LaCr3 (space group P21/m) by r2SCAN meta-GGA => unit cell volume 642.6 Å³, number of atoms in the cell 32
NbCuS3 (space group C2/m) by r2SCAN+rVV10 => unit-cell volume 390.8 Å³, number of atoms in the cell 20
NbTaTiC3 (space group P3m1) by PET-OMat-S (machine-learned potential) => unit cell volume 65.85 Å³, number of atoms in the cell 6
rock-salt CsH (space group Fm-3m) by PET-OMAD-S (machine-learned potential) => unit cell volume 244.5 Å³, number of formula units Z 4
Mg2Zn2HF7 (space group Cm) by PET-MAD-S 1.6 (machine-learned potential) => volume of the conventional unit cell 262.8 Å³, number of atoms in the cell 24, volume per atom 10.95 Å³
C54 TiSi2 (space group Fddd) by DFT (PBE) => volume of the unit cell 341.6 Å³, number of atoms in the cell 24, volume per atom 14.23 Å³
BeZn2CdTe4 (space group I-42m) by r2SCAN+rVV10 => volume of the conventional unit cell 448.5 Å³, number of formula units Z 2, volume per atom 28.03 Å³
WCrV (space group I4mm) by r2SCAN+rVV10 => cell volume V 80.09 Å³, number of formula units Z 2